First-principles data

We ran DFT (r2SCAN) on cubic thallium hexafluorosilicate (Fm-3m, no. 225) and found that its specific heat at constant volume at 298 K is 0.329 J g⁻¹ K⁻¹. When cubic Cs3BiO3 (cesium bismuth oxide) (P213, no. 198) is calculated with r²SCAN+rVV10, the specific heat at constant volume at 298 K is 0.242 J g⁻¹ K⁻¹. We ran r²SCAN+rVV10 on LiSrBi (Pnma) and found that its specific heat at constant volume at 298 K is 0.232 J g⁻¹ K⁻¹. We ran DFT (r2SCAN) on orthorhombic Ca3SnH2 (calcium tin hydride) (Cmcm, no. 63) and found that its specific heat at constant volume at 298 K is 0.437 J g⁻¹ K⁻¹.